DFT results

At the r2SCAN+rVV10 level, RbNaInBr3 (rubidium sodium indium bromide) in P21/m shows an energy above the ground-state hull of 87 meV per atom, an atomisation energy per atom of 2.94 eV per atom and a ρ_calc of 3.38 g/cc.

According to r2SCAN+rVV10, K5BaNbAs4 (potassium barium niobium arsenide) in Cc has an energy above the ground-state hull of 0.0 meV per atom, an atomisation energy per atom of 3.15 eV per atom and a ρ_calc of 3.22 g/cc.

According to r2SCAN+rVV10, TlAlTe2 (thallium aluminum telluride) in C2/m has an energy above the ground-state hull of 32 meV per atom, an atomisation energy per atom of 3.29 eV per atom, a ρ_calc of 6.28 g/cc and a ΔEf with SOC of -0.478 eV per atom.

At the r²SCAN level, La3Ta2N5S2 in I4/mmm shows an energy above the ground-state hull of 0.0 meV per atom, an atomisation energy per atom of 6.68 eV per atom, a ρ_calc of 7.77 g/cc and a ΔEf with SOC of -1.880 eV per atom.

According to r2SCAN+rVV10, Ca3AsBr3 in Pm-3m has an energy above the ground-state hull of 0.0 meV per atom, an atomisation energy per atom of 4.07 eV per atom and a ρ_calc of 3.54 g/cc.

According to r²SCAN, CsBrO3 in R3m has an energy above the ground-state hull of 135 meV per atom, an atomisation energy per atom of 2.80 eV per atom and a ρ_calc of 4.30 g/cc.

According to r²SCAN, Bi3OsO8 (bismuth osmium oxide) in P-1 has an energy above the ground-state hull of 0.0 meV per atom, an atomisation energy per atom of 4.36 eV per atom, a ρ_calc of 9.53 g/cc and a ΔEf with SOC of -1.099 eV per atom.

At the r2SCAN+rVV10 level, Ta2VSe2S4 in Cm shows an energy above the ground-state hull of 30 meV per atom, an atomisation energy per atom of 5.46 eV per atom, a ρ_calc of 6.39 g/cc and a ΔEf with SOC of -1.088 eV per atom.

At the r²SCAN level, Ca2Ta2O7 (calcium tantalum oxide) in P21 shows an energy above the ground-state hull of 0.0 meV per atom, an atomisation energy per atom of 6.96 eV per atom, a ρ_calc of 6.55 g/cc and a ΔEf with SOC of -3.325 eV per atom.

At the r2SCAN+rVV10 level, Ba7I2Br12 in P-6 shows an energy above the ground-state hull of 22 meV per atom, an atomisation energy per atom of 4.21 eV per atom, a ρ_calc of 4.88 g/cc and a ΔEf with SOC of -2.477 eV per atom.

According to r2SCAN+U, Na2Cu3(SeO3)4·4H2O in P21/c has an energy above the ground-state hull of 0.0 meV per atom and a ρ_calc of 3.69 g/cc.

At the r2SCAN+rVV10 level, C8H9N3S in P21 shows an energy above the ground-state hull of 202 meV per atom, an atomisation energy per atom of 4.79 eV per atom and a ρ_calc of 1.54 g/cc.

According to r2SCAN+rVV10, C9H18N4O5 in P21 has an energy above the ground-state hull of 115 meV per atom, an atomisation energy per atom of 4.48 eV per atom and a ρ_calc of 1.47 g/cc.

According to r²SCAN, BiGaF6 (bismuth gallium fluoride) in R-3 has an energy above the ground-state hull of 40 meV per atom, an atomisation energy per atom of 4.02 eV per atom, a ρ_calc of 5.61 g/cc and a ΔEf with SOC of -2.639 eV per atom.

At the r2SCAN+rVV10 level, CsRbMgI4 (cesium rubidium magnesium iodide) in P21/m shows an energy above the ground-state hull of 11 meV per atom, an atomisation energy per atom of 2.85 eV per atom, a ρ_calc of 3.92 g/cc and a ΔEf with SOC of -1.517 eV per atom.

According to r²SCAN, AgCuTiS3 (silver copper titanium sulfide) in P21/m has an energy above the ground-state hull of 40 meV per atom, an atomisation energy per atom of 4.22 eV per atom and a ρ_calc of 4.78 g/cc.

According to r2SCAN+U, orthorhombic perovskite SrPuO3 has an energy above the ground-state hull of 26 meV per atom and a ρ_calc of 8.01 g/cc.

Measurements on Y3Al2 (phase not stated) find a density of 4.101 g/cm³ (X-ray density). According to r²SCAN, Y3Al2 in I4/mcm has an energy above the ground-state hull of 0.0 meV per atom, an atomisation energy per atom of 4.31 eV per atom and a ρ_calc of 4.01 g/cc.

According to r2SCAN+rVV10, Sr2AuP in R-3m has an energy above the ground-state hull of 94 meV per atom, an atomisation energy per atom of 3.81 eV per atom, a ρ_calc of 5.44 g/cc and a ΔEf with SOC of -0.972 eV per atom.

At the r²SCAN level, K3Tb2YO6 in C2/m (remark: 4f levels left out) shows an energy above the ground-state hull of 0.0 meV per atom and a ρ_calc of 5.31 g/cc.

At the r2SCAN+rVV10 level, K5EuTaP4 (potassium europium tantalum phosphide) in Cc shows an energy above the ground-state hull of 0.0 meV per atom, an atomisation energy per atom of 3.45 eV per atom, a ρ_calc of 3.26 g/cc and a ΔEf with SOC of -0.766 eV per atom.

At the r²SCAN level, LiTmSiO4 in Pnma (remark: 4f levels left out) shows an energy above the ground-state hull of 9 meV per atom and a ρ_calc of 5.48 g/cc.

According to r2SCAN+rVV10, C16H17N3O3 in P-1 has an energy above the ground-state hull of 318 meV per atom, an atomisation energy per atom of 4.83 eV per atom and a ρ_calc of 1.37 g/cc.

According to r2SCAN+rVV10, C13H14BrNO2S2 in P-1 has an energy above the ground-state hull of 286 meV per atom, an atomisation energy per atom of 4.65 eV per atom and a ρ_calc of 1.71 g/cc.